First-principles data

When F at the S position in LaAg3P2S8 [C2/c, monoclinic] (8f position, fractional coordinates 0.14, 0.25, 0.31, synthesis conditions most favouring the defect) is calculated with r2SCAN with HSE06 band edges, the ΔEf(q = +1) with the Fermi energy at the VBM is 0.17 eV and the ΔEf(q = -1) with the Fermi energy at the VBM is 3.03 eV.
When a Hf vacancy defect in Sr2Hf3O8 [C2/m, monoclinic] (Wyck. 4h, x/a = 0, y/b = 0.26, z/c = 0.5, allowed chemical potentials that minimize the defect's E_f) is calculated with r2SCAN with HSE06 band edges, the ΔEf(q = +3) with the Fermi energy at the VBM is 3.19 eV, the ΔEf(q = +2) with the Fermi energy at the VBM is 3.80 eV, the ΔEf(q = +1) with the Fermi energy at the VBM is 4.98 eV, the ΔEf(q = 0) with the Fermi energy at the VBM is 6.29 eV and the ΔEf(q = -1) with the Fermi energy at the VBM is 7.79 eV.
We ran r2SCAN with HSE06 band edges on Al at the Zr position in ordered Hf0.75Zr0.25O2 [P1, triclinic] (at the defect's most favorable μ limit) (remark: further charges may be stable) and found that its ΔEf(q = +1) with the Fermi energy at the VBM is 1.51 eV, its ΔEf(q = 0) with the Fermi energy at the VBM is 2.69 eV and its ΔEf(q = -1) with the Fermi energy at the VBM is 3.75 eV.
When interstitial Mg in Mg3BN3 [P4/mmm] (in the growth that favours it most) is calculated with r2SCAN with HSE06 band edges (remark: further charges may be stable), the ΔEf(q = +2) with the Fermi energy at the VBM is 2.37 eV.